DFT results

Calculations on Pt2NiCuAl4 [P4mm, No. 99] with PBEsol+DMFT yield a Sommerfeld coefficient γ of 5.536 mJ/(mol K²).
Calculations on VRh2Ga [Fm-3m, No. 225] with PBEsol+DMFT yield a Sommerfeld coefficient γ of 33.088 mJ/(mol K²).
With PBEsol+DMFT, we obtain for a (100) film of copper niobate (CuNb2O6) (about 11 Å thick (on the ordered crystal's own axes), with Se for the outermost O) a Sommerfeld coefficient γ of 5.202 mJ/(mol K²).
With PBEsol+DMFT, we obtain for PtPdAgGa [Cmm2, No. 35] a Sommerfeld coefficient γ of 2.420 mJ/(mol K²).
Calculations on Rh4Ni3 [Cm] with PBEsol+DMFT yield a Sommerfeld coefficient γ of 54.082 mJ/(mol K²).
Calculations on paramontroseite vanadium dioxide (VO2) [Pnma, No. 62] (+1% uniaxial strain along [001]) with PBEsol+DMFT yield a Sommerfeld coefficient γ of 27.534 mJ/(mol K²).
With PBEsol+DMFT, we obtain for TaNi [Pm-3m] a Sommerfeld coefficient γ of 7.338 mJ/(mol K²).
Calculations on Nb5Mo4Co [P4/mmm, No. 123] with PBEsol+DMFT yield a Sommerfeld coefficient γ of 19.05 mJ/(mol K²).
When NbO (ordered defect NaCl, Pm-3m) at ambient pressure is measured, the Sommerfeld coefficient is 2.48 mJ/(mol K²). Calculations on niobium monoxide (NbO) [Pm-3m, No. 221] (at 2.5 GPa) with PBEsol+DMFT yield a Sommerfeld coefficient γ of 2.586 mJ/(mol K²).
Calculations on NbRu3Co2 [P-6m2, No. 187] with PBEsol+DMFT yield a Sommerfeld coefficient γ of 44.274 mJ/(mol K²).
Calculations on the (0001) surface of RhCo3 [P63/mmc] (6.1 Å film) with PBEsol+DMFT yield a Sommerfeld coefficient γ of 81.52 mJ/(mol K²).
Calculations on WVO4 [P-421m, No. 113] with PBEsol+DMFT yield a Sommerfeld coefficient γ of 12.516 mJ/(mol K²).
Calculations on HfNiGe2 [P4/nmm, No. 129] with PBEsol+DMFT yield a Sommerfeld coefficient γ of 5.356 mJ/(mol K²).
With PBEsol+DMFT, we obtain for Hf2VS6 [R-3, No. 148] (+3% biaxial strain in the (0001) plane) a Sommerfeld coefficient γ of 56.268 mJ/(mol K²).
With PBEsol+DMFT, we obtain for Cr6N [P-31m, No. 162] a Sommerfeld coefficient γ of 24.759 mJ/(mol K²).
Calculations on B19 MoPt with PBEsol+DMFT yield a Sommerfeld coefficient γ of 4.078 mJ/(mol K²).
Calculations on Cu2CdS4 [I41/a] with PBEsol+DMFT yield a Sommerfeld coefficient γ of 2.975 mJ/(mol K²).
Calculations on Zr3NiO [Cmcm] with PBEsol+DMFT yield a Sommerfeld coefficient γ of 8.725 mJ/(mol K²).
With PBEsol+DMFT, we obtain for Co3CuAg4 [P3m1, No. 156] a Sommerfeld coefficient γ of 87.60 mJ/(mol K²).
Calculations on Ti2NbAl5 [Pmmm] with PBEsol+DMFT yield a Sommerfeld coefficient γ of 8.976 mJ/(mol K²).
With PBEsol+DMFT, we obtain for NiTlTe [C2/m, No. 12] (on the lattice of NiTlSe) a Sommerfeld coefficient γ of 2.637 mJ/(mol K²).
With PBEsol+DMFT, we obtain for molybdenum diphosphide (MoP2) [Cmc21, No. 36] (-2% biaxial strain in the (100) plane) a Sommerfeld coefficient γ of 1.449 mJ/(mol K²).
With PBEsol+DMFT, we obtain for Fe2PtAl3 [P4/mmm, No. 123] a Sommerfeld coefficient γ of 18.492 mJ/(mol K²).
Calculations on Ti2W3C5 [Amm2, No. 38] with PBEsol+DMFT yield a Sommerfeld coefficient γ of 18.99 mJ/(mol K²).